| crystal | space group | system | functional | remark | result |
|---|---|---|---|---|---|
| Pd4Ga3 | R-3 | - | r²SCAN | - | resistivity times mean free path along worst axis 20.8 ×10⁻¹⁶ Ω m² |
| PtSbTi6 | Pm-3 | - | r²SCAN | - | bulk modulus 142 GPa |
| AgPd2Sn2 | P-3m1 | - | r²SCAN | - | resistivity times mean free path, ρλ (along c) 16.52 10⁻¹⁶ Ω m² |
| As2CsRh2 | I4/mmm | (101) surface plane, 7.7 Å thick | PBEsol+DMFT | - | largest lasting moment of a d shell in the paramagnet 0.123 μB; largest instantaneous moment of a d shell 1.225 μB; mass enhancement of the quasiparticles 1.102 |
| AgPd2Zn | P4/mmm | using the Au2AgZn cell parameters | r²SCAN | doubtful | mean Fermi velocity 10.11 10⁵ m/s |
| Rb2WO4 (dirubidium tungstate) | C2/m | O-site F (F(O)), 4i, frac. coords. 0.41 0 0.65, growth conditions minimizing the defect's E_form | r²SCAN with HSE06 band edges | - | formation energy with Fermi level at valence band top (charge +1) -2.23 eV; formation energy with Fermi level at valence band top (charge 0) 1.69 eV; formation energy with Fermi level at valence band top (charge -1) 6.98 eV |
| ClH3Na4 | R-3m | - | r²SCAN shifted to the HSE06 gap | - | refractive index at 589 nm (across c) 1.69; refractive index at 589 nm (along c) 1.67 |
| Sr3Mn2RhO9 | P-3m1 | - | r²SCAN+U | - | net moment 0.53 μB per atom |
| InGaNAs | R3m | -3% biaxial strain in the (0001) plane, other dimensions held | r²SCAN | - | lowest optical phonon at the zone centre (negative if imaginary) 28.51 cm⁻¹ |
| Bi2InO4F | C2/m | neutral O vacancy (4-fold site), 24-atom cell, from the pure elements | r²SCAN+D4 | - | defect formation energy 4.12 eV |
| Ca3Ge2Sr | Pmc21 | conduction-band electrons | HSE06 + spin-orbit coupling | - | highest power factor over relaxation time (with a coefficient of at least 100 microvolt per K, 300 K) 3.0 ×10¹⁰ W/(m K² s); highest power factor over relaxation time (with a coefficient of at least 100 microvolt per K, 600 K) 20 ×10¹⁰ W/(m K² s) |
| AuIr3Y4 | P4/mmm | +3% strain along the [100] axis, no transverse cell relaxation | r²SCAN | - | energy relative to the unstrained cell 9.142 meV/atom; uniaxial stress, positive in tension 4.212 GPa |
| CdSe4Zn3 | Amm2 | - | r²SCAN+rVV10 and r²SCAN | - | elastic constant (C44) 33.5 GPa; elastic constant (C55) 32.6 GPa; elastic constant (C66) 14.5 GPa |
| CrIr/a-ZrO2 interface | - | - | r²SCAN with HSE06 band edges | a learned potential made the glass; doubtful | hole barrier 3.46 eV |
| CPV3 | Cmcm | - | r²SCAN | - | states at the Fermi level per eV per atom of its element (V 3d) 1.05; states at the Fermi level per eV per atom of its element (C 2p) 0.090; states at the Fermi level per eV per atom of its element (P 3p) 0.075 |
| Eu2F8V | P-1 | - | r²SCAN+U | - | volume 14.4 Å³ per atom |